Within r2SCAN+rVV10, NaCs2Br3 (space group #71) is found to have a total spin moment per formula unit of 0.00 μB. Sn6Co4Gd (space group #121) was studied in r²SCAN, where its total magnetic moment equals 8.83 μB per formula unit. Zr5CrN6 (space group C2/m) was studied in r²SCAN (remark: not the ground state), where its magnetic moment equals 2.78 μB per formula unit. Within r²SCAN, CaAg2GeSe4 (space group I-42m) is found to have a magnetic moment of 0.00 μB/formula unit. IrNi2Li (space group #65) was studied in r²SCAN, where its total spin moment equals 1.09 μB/formula unit. Within r2SCAN+rVV10, PdPbBr6 (space group #148) is found to have a total magnetic moment of 0.00 μB/formula unit. MgPtSe (space group F-43m) was studied in r²SCAN, where its net magnetisation per formula unit equals 0.00 Bohr magnetons. Within optB86b-vdW, vacancy-ordered double perovskite rubidium hexabromopalladate is found to have a total magnetic moment of 0.00 μB per formula unit. Within PBE, CuHo2Ge4O12 (space group #2) (remark: 4f moments left out) is found to have a total magnetic moment per formula unit of 0.00 μB. bismuth oxyselenide (space group #147) was studied in r2SCAN+D4, where its magnetic moment equals 0.00 μB/formula unit. uranium nitride (space group #225) was studied in OFR2, where its net magnetisation per formula unit equals 1.2 Bohr magnetons. BaBS3 (space group P21/c) was studied in r2SCAN+rVV10, where its total magnetic moment equals 0.00 μB/formula unit.